HSE06 with r2SCAN's spin-orbit shift run on bilayer with GaS on top of SnSe2 finished: calculated energy gap of the bottom layer = 1.452 eV, calculated energy gap of the top layer = 3.297 eV
r2SCAN+rVV10 run on amorphous Zr95La5 oxide (remark: a learned potential made the glass) finished: mass per unit volume = 5.569 g cm⁻³, tensile modulus = 135.945 GPa, cation coordination number (mean) = 6.640, average bond length d_avg = 2.158 Å, energy of formation from the elements = -3.671 eV atom⁻¹
DFT-r2SCAN run on GaInScCa (P4mm) finished: mean atomic volume = 23.1 Å³/atom
DFT-r2SCAN run on Mn6Ga2Al (C2/m) finished: average Mn-site bond length (14 nearest neighbors) = 2.864 Å
r2SCAN+rVV10 run on Cd5TeSe4 (P3m1), (10-10) surface finished: γ_surf = 0.39 J m-2
r2SCAN+rVV10 run on Bi2MgLa (P4/nmm) finished: wavelength of the reflectance dip = 650 nm, reflectance R(λ_dip) = 38 %
r2SCAN+rVV10 run on trigonal Co2AlSi2(11-20) deposited on β-Ag2MoO4(110) finished: shortest film–substrate distance = 1.74 Å, interface dipole potential step ΔV = 0.05 eV
r2SCAN+rVV10 run on TeSe2O6 (R3) finished: 5s orbital population per Te atom (occupied states) = 1.7, Te 5s-band center vs. VBM (occupied states) = -9.64 eV, 5p orbital population per Te atom (occupied states) = 1.6, Te 5p-band center vs. VBM (occupied states) = -6.55 eV, 4p orbital population per Se atom (occupied states) = 2.1, Se 4p-band center vs. VBM (occupied states) = -6.23 eV
DFT-r2SCAN run on OsYCa2O6 (P21/c) finished: electron effective mass me* along the b direction = 0.65 m_e, me* along a = 1.0 m_e
DFT-r2SCAN run on Rh8La3Sr (R3m) finished: ρλ along the worst axis = 19.8 ×10⁻¹⁶ Ω m²
r2SCAN+U shifted to the HSE06 gap run on MoInPbF6 (P-31c) finished: photon energy at which the direct absorption coefficient reaches 1 μm⁻¹ = 3.21 eV, calculated E_onset − Eg = 0.11 eV, photon energy at which the direct absorption coefficient reaches 10 μm⁻¹ = 3.87 eV, 589 nm absorption coefficient due to k-conserving transitions = 0.00 per μm, limiting efficiency of a 0.5-micrometre-thick solar cell based on the direct absorption spectrum = 2.7 %
a dielectric-dependent hybrid+SOC run on β-Al0.5Ga1.5O3/β-AlGaO3 heterostructure, strained to β-Al0.5Ga1.5O3 (001) (remark: this method failed a lab check: barrier for holes) finished: valence-band edge of the first layer above that of the second layer = 0.131 eV
DFT-HSE06 run on Sr6N2Te3 (I4/mmm) finished: high-frequency dielectric constant = 5.51, refr. index = 2.35, birefringence = 0.061, sub-bandgap reflectance = 0.162, electronic polarizability volume = 48.1 Å³ per formula unit
DFT-r2SCAN run on Cr2GaSe4 (Fd-3m) finished: Im ε_inter at ħω = 0.5 eV = 20, Im ε_inter at ħω = 0.75 eV = 9.9, Im ε_inter at ħω = 1 eV = 9.4, Im ε_inter at ħω = 1.25 eV = 3.3, Im ε_inter at ħω = 1.5 eV = 2.8, Im ε_inter at ħω = 2 eV = 5.0
DFT-r2SCAN run on RuFe2Nb (F-43m) finished: B0 = 211 GPa
DFT-r2SCAN run on Bi4O3(BO3)2 (P21/c), at 300 K finished: frequency below which phonons contribute 50% of κL in 100 nm grains = 31 cm-1, frequency below which phonons contribute 90% of κL in 100 nm grains = 270 cm-1
DFT-HSE06 run on Am2O2(SO4) (C2/c) finished: calculated electronic band gap = 2.52 eV
DFT-r2SCAN run on HfZr3O8 (P1) finished: nearest-neighbour Hf–O distance = 2.03 Å, nearest-neighbour Zr–O distance = 2.04 Å
DFT (LDA) run on ZrLuY (P3m1) finished: D(E) averaged from about 0.2 eV below to about 0.2 eV above EF = 1.223 states/eV per atom, average electron speed at the Fermi level = 2.912 10⁵ m/s
DFT-r2SCAN run on Ir2GeSi (Pmn21) finished: nearest-neighbour Ir–Si distance = 2.42 Å, nearest-neighbour Ir–Ge distance = 2.46 Å
DFT-r2SCAN run on CaW2O6 (Pmn21) finished: magnetic moment per atom = 0.00 Bohr magnetons per atom
DFT-r2SCAN run on LaPdPtZn2 (Imm2) finished: mean atomic volume = 19.2 Å³/atom
r2SCAN+rVV10 run on tetragonal ZrH2(101) deposited on β-WP2(111) finished: ideal work of separation (W_sep) = 2.40 J m-2, shortest film–substrate distance = 1.86 Å, contact potential difference = -0.77 eV
r2SCAN+rVV10 run on Sr3Y3MgSe8 (R-3m) finished: free-carrier plasma energy without interband screening = 2.40 eV, unscreened plasma energy (minimum over polarisation directions) = 2.33 eV, lowest plasmon energy ħω_pl = 1.00 eV, width Δ(ħω) of the transparency band above the plasmon = 2.15 eV, percentage of solar radiation absorbed by an opaque slab = 79 %, T_lum (film thickness 10 nm) = 91 %
DFT-r2SCAN run on WSr2BaO6 (P21/c) finished: enthalpy of formation = -2.92 eV atom⁻¹
DFT-r2SCAN run on NaAgB2F8 (R-3) finished: electric field gradient (EFG) Vzz at boron nuclei = -0.061 ×10²¹ V/m², EFG asymmetry parameter η at the B site = 0.00, magnitude of CQ(B) = 0.060 MHz, frequency of the uppermost B NQR line = 0.030 MHz
DFT-r2SCAN run on Al3Dy (Pm-3m) finished: crystal density = 5.33 g cm⁻³, ΔE vs. competing phases = 16 meV atom⁻¹, DOS at the Fermi level = 0.27 per eV per atom [observed: Al3Dy (phase not stated): density 5.267 g/cm³ (X-ray density)]
DFT-r2SCAN run on IrSm2K2O7 (R-3c), temp. 300 K finished: frequency below which phonons contribute 50% of κL in 100 nm grains = 53 cm-1, frequency below which phonons contribute 90% of κL in 100 nm grains = 142 cm-1
r2SCAN with HSE06 band edges run on Er2HfS5 (Pnma), Cl on S's site, site 8d at 0.1 0.04 0.66, in the growth that favours it most finished: E_f(q = +1, EF = E_VBM) = -1.13 eV, E_f(q = 0, EF = E_VBM) = 0.91 eV
r2SCAN+U+rVV10 run on VRa2Br6 (P21/c) finished: nearest-neighbour V–Br distance = 2.64 Å, nearest-neighbour Ra–Br distance = 3.33 Å
r2SCAN+rVV10 run on CuCa2 (Pnma), (0 0 1) face, top layer Ca, then Ca and Cu finished: vacuum work function = 2.95 eV
r2SCAN+rVV10 run on AgTe (C2/m) finished: unscreened plasma frequency = 5.32 eV, root-mean-square Fermi velocity = 8.15 ×10⁵ m/s, product of electrical resistivity ρ and carrier mean free path λ = 17.1 ×10⁻¹⁶ Ω m², minimum unscreened plasma frequency = 1.86 eV, max. plasma freq. = 8.37 eV, ρλ product along the best axis = 8.51 ×10⁻¹⁶ Ω m²